MgZn2S3 (Imm2), at 300 K
functional: r²SCAN
Λ_median of heat-carrying phonons: 250 nm
κ-weighted median phonon speed: 2.9 km s⁻¹
median relaxation time τ of the heat carriers: 73 ps

monoclinic Cu₂Ag₂TeO₆ (C2/m)
functional: r2SCAN and HSE06
frequency of the highest polar LO mode: 660 1/cm

tetragonal MgBaO₂ (P4/nmm), holes
functional: r2SCAN with spin–orbit coupling
Seebeck coefficient S at T = 900 K and doping concentration 1e+18 cm⁻³: 859 uV/K
Seebeck coefficient S at T = 900 K and doping concentration 1e+19 cm⁻³: 660 uV/K
Seebeck coefficient S at T = 900 K and doping concentration 1e+20 cm⁻³: 462 uV/K
Seebeck coefficient S at T = 900 K and doping concentration 1e+21 cm⁻³: 263 uV/K

MnAu6Zn (C2/m)
functional: r²SCAN
volume per atom: 16.8 A^3/atom

glassy Si₄₀N₄₀O₂₀, Au on the Si site, averaged over sites
functional: r²SCAN
remark: the same calculation in HSE06 failed its lab check in oxides; a learned potential made the glass
E(0/-1) - E_VBM: 0.75 eV
E(-1/-2) - E_VBM: 1.84 eV

cubic C (110)/monoclinic SrNb₂O₆ (010) junction
functional: r2SCAN+rVV10
minimum distance across the interface d_min: 1.41 Å

K2MgSnCl6 (P21/c)
functional: r2SCAN+rVV10
mean Bader effective charge Q_B of K: 0.87 e
mean Bader effective charge Q_B of Mg: 1.74 e
mean Bader effective charge Q_B of Sn: 1.36 e
mean Bader effective charge Q_B of Cl: -0.81 e

SrCuSbOSe2 (P21/m), electrons
functional: r2SCAN with spin–orbit coupling
remark: The undoped crystal's own electrons and holes change the coefficient by 10 μV/K or more up to 10¹⁸ per cm³ at 900 K, and the second set's often at heavier doping and lower temperature too. Those values hang on the gap, and on giving electrons and holes the same relaxation time. r2SCAN usually makes a gap too narrow. HSE06 gives these bands a gap of 1.78 eV
maximum power factor divided by relaxation time at 300 K: 11 ×10¹⁰ W/(m K² s)
maximum power factor divided by relaxation time at 600 K: 21 ×10¹⁰ W/(m K² s)
maximum power factor divided by relaxation time at 900 K: 30 ×10¹⁰ W/(m K² s)

orthorhombic GaCa₂RbO₄ (Cmcm)
functional: r²SCAN
electron effective mass along a: 0.37 m₀
electron effective mass along [001]: 0.45 m₀
m_e* along b: 0.54 m₀

La5Ir2O12 (C2/m)
functional: r²SCAN
formation enthalpy: -2.81 eV atom⁻¹

trigonal ZnCuYP₂ (P3m1)
functional: r²SCAN
maximum thickness-shear-mode (TSM) coupling coefficient k²: 2.3 %
largest effective transverse piezoelectric coefficient of a clamped film: 0.55 C/m²
max. energy harvesting FoM: 1.4 GPa

Dion–Jacobson Nb₃Ba₂CsO₁₀
functional: r²SCAN
bulk modulus B_0: 95 GPa

CuInSe2 (I-42m)
functional: r2SCAN+rVV10
distance between the nearest copper and selenium atoms: 2.26 Å
distance between the nearest indium and selenium atoms: 2.63 Å

orthorhombic SrGaO₄B (Pbam)
functional: r²SCAN
formation energy relative to the convex hull: 5 meV per atom
cohesion energy: 5.86 eV atom⁻¹
ρ: 3.74 g/cm3

Zr3Co6Si5 (Pmmn)
functional: r²SCAN
mean Bader effective charge Q_B of Zr: 1.66 e
mean Bader effective charge Q_B of Co: -0.59 e
mean Bader effective charge Q_B of Si: -0.30 e

orthorhombic CuErSrS₃ (Cmcm)
functional: r²SCAN
mean Bader effective charge Q_B of Sr: 1.56 e
mean Bader effective charge Q_B of Er: 1.94 e
mean Bader effective charge Q_B of Cu: 0.39 e
mean Bader effective charge Q_B of S: -1.30 e